The (110) face of chalcopyrite CuGaTe$_2$ was studied in HSE06, as a correction to r2SCAN+rVV10, where its surface ionisation energy by HSE06 equals 5.14 eV and its surface electron affinity by HSE06 at the most stable face equals 3.74 eV.

Within HSE06, as a correction to r2SCAN+rVV10, the (100) face of rocksalt BaPo (atoms: as cut) is found to have a surface ionisation energy by HSE06 of 4.33 eV and a surface electron affinity by HSE06 of 2.37 eV.

Within HSE06, as a correction to r2SCAN+rVV10, the (010) face of Ra$_2$CdO$_3$ (Imm2) is found to have a surface ionisation energy by HSE06 of 1.32 eV and a surface electron affinity by HSE06 at the most stable face of -0.52 eV.

The (001) face of Ba$_2$Ca$_2$Cu$_2$Ga$_2$O$_6$SeS (Pmma) was studied in HSE06, as a correction to r2SCAN+rVV10, where its surface ionisation energy by HSE06 equals 2.09 eV and its surface electron affinity by HSE06 at the most stable face equals -0.12 eV.